We ran HSE06+BSE on ordered Ba0.5Ca0.5S (No. 166) and found that its BSE refractive index at 589 nm is 2.444.
Experimentally, BN (zincblende, F-43m) has a refractive index of 2.117 (nominally at 540-590 nm). When boron nitride (BN) (No. 225) is calculated with G0W0+BSE, the BSE refractive index at 589 nm is 2.951.
In experiments on unstrained Si3N4 (amorphous, noncrystalline), the refractive index is 2.022 (at 619.9 nm). When gamma-silicon nitride (under +5.4% shear between [001] and [110]) is calculated with HSE06+BSE, the BSE refractive index at 589 nm is 2.338.
When CsY2TlSe4 (No. 187) (-1% axial strain in the [0001] direction) is calculated with HSE06+BSE, the BSE refractive index at 589 nm is 2.815.
We ran HSE06+BSE on ordered Sc0.5In0.5N (No. 59) (external pressure of 6 GPa) and found that its BSE refractive index at 589 nm is 2.955.